First-principles data

NaMnCuAsTe in P3m1; r²SCAN; crystal density 5.06 g/cc; energy above the convex hull of competing phases 87 meV per atom; atomization energy per atom 3.15 eV/atom; Fermi-level density of states 0.31 per eV per atom
fluorite-type cobalt disilicide, Co/Si site exchange, charge: 0; r²SCAN; site-exchange energy for two neighboring atoms 2.63 eV
Sc2FePdC in P4/mmm; r²SCAN; Sc 3d PDOS per atom integrated over occupied states 1.8; centroid of the occupied Sc 3d PDOS (E_F = 0) -2.22 eV; Fe 3d PDOS per atom integrated over occupied states 6.7; centroid of the occupied Fe 3d PDOS (E_F = 0) -2.31 eV; Pd 4d PDOS per atom integrated over occupied states 9.3; centroid of the occupied Pd 4d PDOS (E_F = 0) -3.12 eV
RbTl2Br4 in P2/m; r2SCAN+rVV10; m_h* (∥ b) 0.74 mₑ; effective mass of holes at an angle of 8° to [10−1] 30 mₑ; effective mass of holes at an angle of 12° to [101] 37 mₑ